Calculations on Ta6C3N (#146) with r²SCAN yield a ΔEf of -0.8 eV atom⁻¹. With r²SCAN, we obtain for Zr2NbC2 (C2/m) a cell volume per atom of 15 Å³/atom. Calculations on CaMnO3 (calcium manganate) (#74) with r2SCAN+U yield a magnetization M of 0.0 μ_B/atom. With r²SCAN, we obtain for lanthanum tantalum copper silicide (LaTaCuSi) (#141) a mass density of 8.37 g/cc, a signed distance to the hull of all other phases (positive above) of 49 meV atom⁻¹, a crystal binding energy relative to isolated atoms of 5.59 eV atom⁻¹ and a total density of states (TDOS) at EF of 0.58 per eV per atom.